Simulation summary

Task: estimate the r2SCAN+SOC result for cubic MgTiF₆ (Fm3̄m, cubic).
Answer: conduction-band spin-splitting coefficient α 0.00 eV Å